DFT results

When Fm-3m NaI(110) on R-3m Ba3V2O8(01-12) is calculated with r2SCAN+rVV10, the work of separation (WoS) is 0.562 J m⁻², the shortest nearest-neighbour distance across the interface is 2.21 Å and the interface dipole (ID) is 0.680 eV.

When PbGe₁₅O₃₂ (space group Cmmm) is calculated with r²SCAN, the mass density is 6.53 g/cm^3, the energy relative to competing phases is 34 meV per atom and the cohesion energy is 4.90 eV/atom.

When Zr₂NbIr₉ (space group P4/mmm) is calculated with r²SCAN, the average volume per atom is 15.2 Å³/atom.

When SrB12H12 (space group P31c) (at 300 K) is calculated with r²SCAN, the cubic anharmonic force as a percentage of the harmonic force at classical thermal displacements is 15.

When substitutional O on the Sb site (O_Sb) in ZnAlSbTe (space group R3m) (in the growth that favours it most) is calculated with r2SCAN+rVV10 with HSE06 band edges, the formation energy ΔEf with the Fermi level at the center of the bandgap is 3.06 eV.

We ran r²SCAN on Ca3Ag2Al9 (space group Immm) and found that its L* (CIELAB colour) is 83, its CIE a* is 2, its b* value is -2 and its CIE 1976 a,b chroma is 3.

When Sc₄FeCu₃ (space group P4/mmm) is calculated with r²SCAN, the nearest-neighbour Sc–Fe distance is 2.77 Å and the nearest-neighbour Sc–Cu distance is 2.79 Å.

When Fe₁₃Si₂ (space group P1̄) is calculated with r²SCAN, the average volume per atom is 11.5 Å³/atom.

We ran PBEsol+SOC on C15 PuAl₂ and found that its maximum local spin moment is 4.541 μB and its largest magnitude of the atomic orbital moment μL is 2.394 μB.

When In3Al5O12 (space group Ia-3d) is calculated with r2SCAN shifted to the HSE06 gap, the optical absorption edge at 10 μm⁻¹ (direct transitions only) is 5.23 eV, the direct contribution to the absorption coefficient at 589 nm is 0.00 per μm and the maximum theoretical PV efficiency for a 0.5-micrometer-thick absorber (direct absorption only) is 0.0 %.

When Ba₃Ti₂O₇ (space group Fmm2) is calculated with r²SCAN (remark: signs depend on the cell's orientation), the r33 (electronic contribution) is -1.92 pm/V, the r51 (electronic contribution) is -0.34 pm/V, the r13 (electronic contribution) is -0.33 pm/V, the r23 (electronic contribution) is -0.85 pm/V and the r42 (electronic contribution) is -0.87 pm/V.

We ran r²SCAN on Y₂IrCu (space group P4/mmm) and found that its Y 4d partial density of states at the Fermi level per eV per Y atom is 0.62, its Ir 5d partial density of states at the Fermi level per eV per Ir atom is 0.34 and its Cu 3d partial density of states at the Fermi level per eV per Cu atom is 0.12.

We ran r²SCAN on Ta₂NbO₇F (space group Cmmm) (remark: has imaginary modes) and found that its most negative vibrational frequency of the lattice is -193 cm-1, its ω_max is 985 cm-1 and its highest zone-centre LO frequency is 962 cm-1.

When Ti2NbMo3 (space group Cmmm) is calculated with r²SCAN, the average volume per atom is 16.0 Å³/atom.

When CaHf on amorphous Al2O3 is calculated with r²SCAN (remark: a learned potential made the glass; this method failed a lab check: effective work function on HfO₂), the effective metal work function is 3.30 eV.

When CsAsH₂ (space group Cm) is calculated with LDA (remark: without LO-TO splitting), the maximum zone-center phonon frequency (no LO-TO splitting) is 2052 cm-1.

When Sc₆In₂C (space group Fm3̄m) is calculated with r²SCAN, the small-sphere absorption in water over the 400–700 nm range is 17 μm²/μm³ and the small-sphere absorption in water over the 700–1350 nm range is 4.8 μm²/μm³.

When vacancy-ordered double perovskite cesium hafnium bromide is calculated with HSE06, the calculated band gap is 4.38 eV.

When CB electrons in C₁₀H₁₂CdN₄O₄ (space group P1̄) is calculated with HSE06 + SOC, the (S²σ/τ)_max at T = 300 K is 5.6 ×10¹⁰ W/(m K² s), the (S²σ/τ)_max at T = 600 K is 9.7 ×10¹⁰ W/(m K² s) and the (S²σ/τ)_max at T = 900 K is 11 ×10¹⁰ W/(m K² s).

When a Mg monovacancy (V_Mg) in BaMgO₂ (space group P4/nmm) is calculated with r2SCAN with HSE06 band edges, the no-phonon line energy for electron trapping by the defect in charge state -1 is 2.60 eV, the reorganization energy for electron capture by the q = -1 defect is 0.88 eV, the average vibrational quantum for electron capture by a centre of charge -1 is 55 meV, the lower limit of the Huang-Rhys parameter for electron capture at q = -1 is 16.2, the classical NMP barrier (e⁻ capture, initial charge state -1) is 0.84 eV and the PL peak position for radiative electron capture by the -1 charge state is 1.72 eV.

When La8MgZn2 (space group C2/m) is calculated with r²SCAN, the size of the Zn NMR quadrupolar coupling CQ is 2.54 MHz and the highest-frequency Zn NQR line is 0.713 MHz.

When the Ca₆GeO₈(100) surface (space group Fm3̄m) (outermost layer Ca₂GeO₄, subsurface O, from the bulk band edges) is calculated with r²SCAN, the conduction band minimum below the vacuum level is 1.75 eV.

We ran r2SCAN+rVV10 on K3LaPr2Te6 (space group C2/m) and found that its density-of-states mass of conduction electrons is 1.3 m₀, its effective density of states in the conduction band at 300 K is 3.8e+19 per cm³, its energy separation between the two lowest conduction bands is 0.25 eV, its valence-band hole effective mass is 0.64 m₀, its density-of-states mass md* for holes is 1.2 m₀ and its effective density of states in the valence band at 300 K is 3.1e+19 per cm³.

When hexagonal Rb₃Bi (space group P6₃/mmc) is calculated with r2SCAN+rVV10, the energy above the convex hull is 0.0 meV per atom, the cohesion energy is 1.74 eV/atom, the mass density is 3.84 g/cm^3 and the E_form (SOC) is -0.473 eV/atom. Measurements on Rb3Bi (cubic) find a density of 4.27 g/cm³ (X-ray density).

When substitutional Pb on the Bi site (Pb_Bi) in bismuthinite (bismuth sulfide) (space group Pnma) (site 4c at 0.01 0.25 0.17) is calculated with HSE06, the (3+/1+) transition level above the valence band is 0.35 eV, the (3+/1+) transition level below the conduction band is 1.64 eV, the (1+/1-) transition level above the valence band is 0.82 eV and the (1+/1-) transition level below the conduction band is 1.16 eV.

When Ba2IrO4 (space group I4/mmm) (-1% biaxial strain in the (001) plane) is calculated with r²SCAN, the D(E) averaged from about 0.2 eV below to about 0.2 eV above EF is 0.497 states/eV per atom, the energy relative to the unstrained structure is 3.417 meV per atom and the mean biaxial stress (tension positive) is -3.351 GPa.

When AgScSnS₄ (space group Imma) is calculated with PET-OMAD-S (machine-learned potential) (remark: without LO-TO splitting), the maximum zone-center phonon frequency (no LO-TO splitting) is 356 cm-1.

When the PtTe₂/WSe₂ vdW heterojunction is calculated with r2SCAN+rVV10, the interfacial binding energy (Eb) is 15.68 meV/Å², the interlayer distance d is 3.65 Å and the interfacial dipole shift is -0.009 eV.

When C₁₄H₁₂O₄S₈ (space group P1̄) is calculated with r2SCAN+rVV10, the energy above the convex hull is 308 meV per atom, the cohesion energy is 4.59 eV/atom and the mass density is 1.84 g/cm^3.

When Rh₅Cu₂ (space group Immm) (+2.4% uniaxial strain along [001], other dimensions held) is calculated with r²SCAN, the energy relative to the unstrained structure is 8.703 meV per atom and the uniaxial stress (tension positive) is 8.478 GPa.

When Y₃Ag₂Au (space group P3̄m1) is calculated with r²SCAN, the mean Bader basin volume V_Bader of Y is 16.6 Å3, the mean Bader basin volume V_Bader of Ag is 28.9 Å3 and the mean Bader basin volume V_Bader of Au is 33.4 Å3.

We ran r2SCAN+rVV10 on PdTe₄ (space group C2/c) and found that its average volume per atom is 30.5 Å³/atom.